Computed values

According to r2SCAN+D4, rhombohedral AgCa2Cl6Li in R3 has a volume of the conventional unit cell (hexagonal axes) of 726.7 Å³ and a number of formula units Z of 3.
According to DFT-r2SCAN, cubic N4TaTi3 in Pm-3m has a unit cell volume of 78.40 Å³, a number of formula units Z of 1 and a volume per atom of 9.800 Å³.
At the DFT-PBE level, hexagonal Be5Nb in P6/mmm shows a unit cell volume of 57.24 Å³ and a number of atoms in the cell of 6.
According to r2SCAN+rVV10, orthorhombic Bi2La2Rh3 in Pmmn has a volume of the conventional unit cell (14 atoms) of 334.7 Å³.